First-principles data

compound & symmetry & method & remark & result \\
\hline
Ni-Pt compound Ni3Pt4 & #139 & DFT-r2SCAN & - & volume of the unit cell 188.2 Å³; number of formula units Z 2 \\
zirconium tin selenide (ZrSnSe4) & #10 & DFT (LDA) & - & volume of the unit cell 145.6 Å³; number of formula units Z 1 \\
strontium titanium tin oxide (Sr2TiSnO6) & #87 & DFT-r2SCAN & - & volume of the unit cell (20 atoms) 251.5 Å³ \\
C16H4N4Cl4 & #2 & r2SCAN+rVV10 & - & volume of the unit cell (Z = 1) 343.6 Å³ \\
In2PBi & #156 & DFT-PBE & - & volume of the unit cell 132.3 Å³; number of formula units Z 1 \\
AlSnTaO6 & P42nm & r2SCAN+rVV10 & - & volume of the unit cell 194.0 Å³; number of atoms in the cell 18 \\
Mg6S4SeTe & #156 & DFT-PBE & - & volume of the unit cell 311.1 Å³; number of atoms in the cell 12 \\
dysprosium orthotantalate & #2 & DFT-r2SCAN & - & volume of the unit cell (Z = 4) 297.4 Å³ \\
B2 MgY & #221 & MS2 & - & volume of the unit cell 54.30 Å³; number of atoms in the cell 2 \\
Ti-Ru-Al compound TiRu2Al3 & #123 & OFR2 & - & volume of the unit cell 85.00 Å³; number of formula units Z 1; volume per atom 14.17 Å³ \\
CuSc5Se5S3 & #8 & DFT-r2SCAN & - & volume of the unit cell 645.5 Å³; number of atoms in the cell 28; volume per atom 23.05 Å³ \\
Th-Ir compound ThIr & #63 & DFT-r2SCAN & - & volume of the unit cell 187.6 Å³; number of formula units Z 4 \\
HfFeSi2 & Immm & DFT-r2SCAN & - & volume of the unit cell 670.6 Å³; number of atoms in the cell 48; volume per atom 13.97 Å³ \\
Zr3AuC & Cmcm & MACE-MPA-0 (machine-learned potential) & - & volume of the unit cell (Z = 4) 363.4 Å³; volume per atom 18.17 Å³ \\
SnGeClF3 & P213 & r2SCAN+rVV10 & - & volume of the unit cell 446.9 Å³; number of formula units Z 4 \\
BaCaTi2O6 & P4mm & rigid-ion Morse (force field) & doubtful & volume of the unit cell 121.1 Å³; number of atoms in the cell 10 \\
calcium lithium phosphide (CaLi4P2) & #65 & rev-vdW-DF2 & - & volume of the unit cell (14 atoms) 249.0 Å³ \\
La-Pd-Al compound LaPd2Al & #166 & PET-OMat-S (machine-learned potential) & - & volume of the unit cell (hexagonal axes, 12 atoms) 253.0 Å³ \\
Mg2LaZnSb3 & P63/mmc & PET-OMAD-S+D3(BJ) (machine-learned potential) & - & volume of the unit cell (Z = 2) 393.8 Å³ \\
NaSr5Ti4V2N12 & P4mm & DFT-PBEsol & - & volume of the unit cell 331.2 Å³; number of formula units Z 1; volume per atom 13.80 Å³ \\
Zr2SBr2 & R-3m & DFT-PBE & - & volume of the unit cell (hexagonal axes) 388.5 Å³; number of atoms in the cell 15; volume per atom 25.90 Å³ \\
Mn4Sb2O9 & P-3c1 & r2SCAN+U & - & volume of the unit cell (30 atoms) 355.2 Å³ \\
zinc beryllium tungsten nitride (Zn2BeWN4) & #7 & DFT-r2SCAN & - & volume of the unit cell 175.8 Å³; number of atoms in the cell 16; volume per atom 10.99 Å³ \\
Al2Ga2B3As7 & #119 & PET-MAD-S 1.6 (machine-learned potential) & - & volume of the unit cell (Z = 2) 522.5 Å³ \\
titanium platinum oxide (TiPtO4) & #109 & DFT-r2SCAN & - & volume of the unit cell 256.9 Å³; number of atoms in the cell 24 \\
calcium zinc arsenide (CaZn2As2) & #164 & PET-OMAD-S (machine-learned potential) & - & volume of the unit cell 101.8 Å³; number of atoms in the cell 5 \\
Zn-Sn compound Zn2Sn & #225 & DFT (LDA) & - & volume of the unit cell 242.7 Å³; number of atoms in the cell 12; volume per atom 20.23 Å³ \\
La-Zr-Ir-Zn compound LaZrIr2Zn & #119 & DFT-r2SCAN & - & volume of the unit cell (Z = 2) 205.2 Å³ \\
AuBaSeF & #129 & DFT-PBEsol & - & volume of the unit cell 170.7 Å³; number of atoms in the cell 8; volume per atom 21.34 Å³ \\
Ba2CaB2O6 & #12 & r2SCAN+rVV10 & - & volume of the unit cell 299.6 Å³; number of formula units Z 2; volume per atom 13.62 Å³ \\
Hf-Ni-Be compound HfNiBe & #62 & DFT-PBEsol & - & volume of the unit cell 155.3 Å³; number of atoms in the cell 12 \\
RbCO2N4 & #15 & r2SCAN+rVV10 & - & volume of the unit cell (Z = 8) 867.8 Å³ \\